Simulation summary

crystal; space group; case; method; remark; result
Co₂Hf₃Si₄ (110); C2/m; film thickness 7.1 Å; hybrid DFT (HSE06); doubtful: it includes the strain energy of another functional's geometry; specific surface energy 2.12 J/m²
La₃Cu₄Zn₄; Immm; -; DFT (r2SCAN); -; theoretical E_gap 0.00 eV
Zn₇P₁₀; Fdd2; -; r2SCAN with spin–orbit coupling; -; intrinsic Seebeck coefficient along the c axis at 900 K -727 μV K⁻¹
Pr₂Ni₃P₄; P-4m2; -; DFT (r2SCAN); -; volume per atom 16.3 Å3/atom
rutile hafnium(IV) oxide; -; N-for-O substitution (NO); r2SCAN with HSE06 band edges; further charges may be stable; E_ZPL (electron capture, initial charge 0) 3.73 eV
CaZn₄Si₃; P4/mmm; -; DFT-PBEsol; without LO-TO splitting; highest-frequency Γ mode without LO–TO splitting 436 cm-1
Ca₃AlN₃; P2₁/c; -; Boltzmann equation in r2SCAN; -; "r2SCAN BTE coherent share of κ_lat at 300 K 20.93 %; lattice thermal conductivity anisotropy ratio κ_max/κ_min at 300 K (BTE, r2SCAN) 1.12; lowest principal lattice thermal conductivity at 300 K from the phonon Boltzmann equation with r2SCAN force constants 3.20 W/(m K); average frequency-normalised phonon linewidth at 300 K (Boltzmann transport, r2SCAN) 2.50 %; average κL at 300 K (BTE, r2SCAN) 3.35 W/(m K); r²SCAN κl,avg at T = 300 K and grain size d = 20 nm 2.05 W/(m K)"
C₁₂H₁₅N₅O₃; P-1; -; r2SCAN+rVV10; -; "hull distance 178 meV atom⁻¹; E_coh 4.82 eV atom⁻¹; theoretical density 1.49 g cm⁻³"